First-principles data

Within HISS+SOC, K₂GaBiO₄ in P2/m, monoclinic is found to have a CBM effective mass of 0.63 mₑ.
cubic SrTiO₃ was studied in LAK, where its bulk modulus K equals 187 GPa. Experimentally, it has a bulk modulus of 177 GPa (cubic perovskite, 298 K).